DFT results

According to r2SCAN, chalcopyrite CuGaS2 (uniaxial [100] strain of +1.5%, laterally clamped) has a CBM effective mass of 0.17 m_e. As measured, unstrained CuGaS2 (I-42d) has an electron mass of 0.13 m_e (phase-shift-difference).
At the PBEsol level, ordered Cd0.8Mg0.2Se (I-4m2) shows a CBM effective mass of 0.08 m_e.
According to r2SCAN, SrCa2TeO6 (P21/c) has a CBM effective mass of 0.53 m_e.
At the r²SCAN+D3(BJ) level, AlNbF8 (Amm2) (remark: doubtful) shows a CBM effective mass of 8.75 m_e.